First-principles data

We ran DFT (r2SCAN) on cubic YReNi4 (F-43m) and found that its lattice parameter a is 6.870 Å, its mass density is 10.44 g/cc and its avg. NN distance rNN is 2.559 Å.
When monoclinic KS9 (C2/c) is calculated with r2SCAN+rVV10, the net magnetization is 0.0 μ_B/atom.
We ran r2SCAN + spin-orbit coupling on monoclinic Ag2SnF7 (C2/c) and found that its μ₀M_spin is 0.09 T.
When cubic Pd7As (Fm-3m) is calculated with DFT (r2SCAN), the mean Bader effective charge QB of Pd is -0.03 e and the mean Bader effective charge QB of As is 0.23 e.